First-principles data

r²SCAN+rVV10 run on RbTbCdBr6 [P-31c] finished: effective hole mass parallel to the ab plane = 5.0 m0, effective hole mass along the crystallographic c axis = 24 m0
r2SCAN run on Nd2(CN2)3 [C2/m] finished: effective mass of holes at 3° to the c-axis = 0.85 m0, hole effective mass along the b axis = 5.1 m0, hole effective mass at 3 degrees from the direction perpendicular to the bc plane = 19 m0
r²SCAN+U run on RbUCl6 [R-3m] finished: effective hole mass parallel to the ab plane = 35 m0
r²SCAN+U run on NiAl2O4 [P4_122] finished: effective hole mass parallel to the ab plane = 14 m0, effective hole mass along the crystallographic c axis = 5.5 m0
r2SCAN run on Ba2Ca2Cu3HgO8 [P4/mmm] finished: effective hole mass parallel to the ab plane = 0.32 m0
r²SCAN+rVV10 run on NbSe2I2 [C2/m] finished: hole effective mass along the b axis = 1.4 m0, m*_h (6° off [101]) = 1.5 m0, m*_h (4° off [10−1]) = 6.8 m0
r²SCAN+rVV10 run on Ba3FeUSe6 [R-3c] finished: effective hole mass along the crystallographic c axis = 12 m0
r²SCAN+U run on CoGa2GeO6 [C2/c] finished: effective hole mass along the crystallographic c axis = 9.0 m0
r2SCAN run on KOsO4 [I4_1/a] finished: effective hole mass parallel to the ab plane = 14 m0
r²SCAN+rVV10 run on Rb3Cr2PuSe6 [C2/m] finished: m*_h (17° off [101]) = 4.3 m0, m*_h (7° off [10−1]) = 14 m0, hole effective mass along the b axis = 14 m0
r2SCAN run on BaMg(SO4)2 [R-3] finished: effective hole mass parallel to the ab plane = 3.9 m0, effective hole mass along the crystallographic c axis = 10 m0
r²SCAN+rVV10 run on ordered Rb1.5Li0.5CuCl4 [C2/m] finished: hole effective mass along the b axis = 0.66 m0
r2SCAN run on NaLiNpS3 [P2_1/m] finished: hole effective mass along the b axis = 4.3 m0, m*_h (7° off [101]) = 17 m0
r2SCAN run on Cs2AgSrF6 [I4/mmm] finished: effective hole mass parallel to the ab plane = 9.3 m0
r2SCAN run on PbCH5SBr3 [Pm] finished: valence-band hole effective mass at an angle of 16° to the reciprocal axis c* = 0.36 m0, hole mass transverse to that direction = 0.21 m0
r²SCAN+rVV10 run on NaBaScCl6 [P-31c] finished: effective hole mass parallel to the ab plane = 14 m0, effective hole mass along the crystallographic c axis = 5.2 m0
r²SCAN+U run on Mn2VO5 [C2/c] finished: hole effective mass along the b axis = 2.5 m0, m*_h (2° off [10−1]) = 3.1 m0, m*_h (7° off [101]) = 3.7 m0
r²SCAN+rVV10 run on Cs2NaVSe4 [P2_1/m] finished: hole effective mass along the b axis = 0.55 m0, m*_h (23° off [101]) = 2.5 m0, m*_h (5° off [10−1]) = 5.2 m0
r²SCAN+U+rVV10 run on RbSrCrCl6 [P-31c] finished: effective hole mass parallel to the ab plane = 14 m0, effective hole mass along the crystallographic c axis = 6.7 m0
r²SCAN+rVV10 run on Ba6Ge2NH [P21/c] finished: hole mass along the a-axis = 0.69 m0, hole effective mass m_h* normal to the (001) plane = 0.95 m0, hole effective mass along the b axis = 1.1 m0
r²SCAN+rVV10 run on SiTe2 [P2_1/c] finished: m*_h (3° off [10−1]) = 0.47 m0, hole effective mass along the b axis = 0.83 m0, m*_h (3° off [101]) = 0.88 m0
r²SCAN+rVV10 run on RbBiSeS [R3m] finished: effective hole mass parallel to the ab plane = 0.99 m0, effective hole mass along the crystallographic c axis = 6.3 m0
r²SCAN+rVV10 run on TlPb3Br7 [C2/m] finished: hole effective mass along the b axis = 0.61 m0, m*_h (21° off [101]) = 1.8 m0, m*_h (5° off [10−1]) = 3.0 m0
r2SCAN run on PbTi(BO3)2 [R-3] finished: effective hole mass parallel to the ab plane = 2.8 m0, effective hole mass along the crystallographic c axis = 2.7 m0